DFT results

Task: estimate the DFT-r2SCAN result for NaYIn4S8 in R3m.
Answer: minimum In–S interatomic distance 2.52 Å, minimum Na–S interatomic distance 2.57 Å and minimum Y–S interatomic distance 2.67 Å

Q: What does DFT-r2SCAN give for rhombohedral Al6Dy2PtSi4 in No. 166?
A: The minimum Al–Si interatomic distance is 2.49 Å, the minimum Pt–Al interatomic distance is 2.51 Å and the minimum Dy–Si interatomic distance is 2.93 Å.

Task: estimate the r2SCAN+rVV10 result for trigonal Bi2Pb5Se6Te2 in No. 164.
Answer: minimum Bi–Te interatomic distance 3.04 Å and minimum Pb–Se interatomic distance 3.06 Å

Q: What does DFT-r2SCAN give for orthorhombic Ag2CaGaZn in No. 44?
A: The minimum Ag–Zn interatomic distance is 2.54 Å, the minimum Zn–Ga interatomic distance is 2.60 Å and the minimum Ca–Ag interatomic distance is 3.23 Å.

Task: estimate the DFT-r2SCAN result for HfRhCu2 in I4/mmm.
Answer: NN Cu–Cu separation 2.63 Å and minimum Hf–Rh interatomic distance 2.63 Å

Q: What does r2SCAN+rVV10 give for Rb3NaAg2Bi2 in Pm?
A: The minimum Ag–Bi interatomic distance is 2.77 Å, the minimum Na–Bi interatomic distance is 3.52 Å, the minimum Rb–Bi interatomic distance is 3.57 Å, the minimum Rb–Na interatomic distance is 3.67 Å and the NN Rb–Rb separation is 3.78 Å.

Task: estimate the DFT-r2SCAN result for monoclinic CrNa3Rh2Se6 in No. 12.
Answer: minimum Rh–Se interatomic distance 2.52 Å, minimum Cr–Se interatomic distance 2.56 Å and minimum Na–Se interatomic distance 2.95 Å

Q: What does DFT-r2SCAN give for CoNi12Rh3 in P4/mmm?
A: The minimum Co–Ni interatomic distance is 2.45 Å, the NN Ni–Ni separation is 2.45 Å and the minimum Ni–Rh interatomic distance is 2.53 Å.

Task: estimate the r2SCAN+rVV10 result for CsRaVSe4 in P21/m.
Answer: minimum V–Se interatomic distance 2.25 Å, minimum Ra–Se interatomic distance 3.35 Å and minimum Cs–Se interatomic distance 3.64 Å

Task: estimate the DFT-r2SCAN result for trigonal Cu2Si2SrTh in No. 164.
Answer: minimum Cu–Si interatomic distance 2.43 Å, minimum Th–Si interatomic distance 3.09 Å and minimum Sr–Cu interatomic distance 3.32 Å

Task: estimate the DFT-r2SCAN result for La3Al2Ge4 in C2/m.
Answer: minimum Al–Ge interatomic distance 2.51 Å and minimum La–Ge interatomic distance 3.09 Å

Task: estimate the r2SCAN+rVV10 result for Y3In3HfTe8 in R-3m.
Answer: minimum Hf–Te interatomic distance 2.93 Å, minimum Y–Te interatomic distance 3.06 Å and minimum In–Te interatomic distance 3.32 Å